Computed values

When Mn2IrAl2B2 (Cmmm) is calculated with SevenNet-0 (machine-learned potential) (remark: doubtful: it relaxed to a cell whose proportions differ from the given one's by over 8%), the cell volume V is 147.0 Å³ and the number of atoms in the cell is 14.

When CuNi2Sn (Fm-3m) is calculated with DFT (PBEsol), the unit cell volume (16 atoms) is 205.1 Å³.

When Hf4TaMo3Ge4 (Pm) is calculated with MACE-MPA-0 (machine-learned potential), the volume of the conventional unit cell (12 atoms) is 208.0 Å³.

We ran r2SCAN+D3(BJ)-ATM on In7NAs6 (R3) and found that its volume of the conventional unit cell (hexagonal axes) is 1086 Å³, its number of formula units Z is 3 and its volume per atom is 25.86 Å³.

We ran DFT (PBEsol) on AgZnAlS3 (Cm) and found that its cell volume V (Z = 2) is 242.6 Å³.

We ran r2SCAN meta-GGA on AlHO (I4/mmm) and found that its unit-cell volume is 222.2 Å³ and its number of atoms in the cell is 24.

When Ti2InAlC (P4/mmm) is calculated with rMS-RPBEl, the unit-cell volume is 74.85 Å³ and the number of atoms in the cell is 5.

When PtNi2Ga (I-4m2) is calculated with r2SCAN meta-GGA, the unit cell volume (8 atoms) is 99.81 Å³.

We ran HSE06 hybrid DFT on GaN (P6cc) and found that its cell volume V (Z = 12) is 337.4 Å³ and its volume per atom is 14.06 Å³.

When normal spinel MgGa2O4 is calculated with PW91, the volume of the conventional unit cell is 603.3 Å³ and the number of atoms in the cell is 56.

When KYZn4P4 (P-3m1) is calculated with r2SCAN+rVV10, the unit-cell volume is 200.4 Å³ and the number of formula units Z is 1.

When FeIr8 (I4/mmm) is calculated with DFT (PBEsol), the unit cell volume is 247.1 Å³ and the number of formula units Z is 2.

We ran r2SCAN meta-GGA on ErAlGeO5 (Pbam) and found that its unit cell volume is 332.8 Å³ and its number of formula units Z is 4.

When CuSc2InS4 (Cmcm) is calculated with r2SCAN meta-GGA, the conventional cell volume is 644.8 Å³ and the number of formula units Z is 4.

When CuHg2InS4 (Cm) is calculated with DFT (PBEsol), the unit cell volume is 368.0 Å³, the number of formula units Z is 2 and the volume per atom is 23.00 Å³.

When Cs2CaCu2S4 (C2/m) is calculated with r2SCAN meta-GGA, the unit cell volume (18 atoms) is 463.1 Å³.

When BiTeCl (P63mc) is calculated with r2SCAN-L, the unit-cell volume (6 atoms) is 207.7 Å³.

We ran r2SCAN+rVV10 on CoNb8Si2Te8 (C2) and found that its unit-cell volume is 944.3 Å³, its number of atoms in the cell is 38 and its volume per atom is 24.85 Å³.

We ran DFT (PBE) on Cu4OS (P-43m) and found that its volume of the unit cell (Z = 1) is 99.69 Å³.

We ran r2SCAN meta-GGA on 4H-ZnS (P63mc) and found that its volume of the unit cell is 156.5 Å³ and its number of formula units Z is 4.

When Ca3Ag3P2Bi (P-6) is calculated with DFT (PBE), the conventional cell volume (Z = 1) is 201.6 Å³.

We ran r2SCAN+D3(BJ) on C22H17N (C2) and found that its cell volume V is 746.0 Å³, its number of formula units Z is 2 and its volume per atom is 9.325 Å³.

We ran r2SCAN+U on Fe9Si3O16 (R3m) and found that its unit cell volume (hexagonal axes, Z = 3) is 857.6 Å³.

When YInAl4N6 (Cm) is calculated with DFT (PBEsol), the cell volume is 291.1 Å³ and the number of atoms in the cell is 24.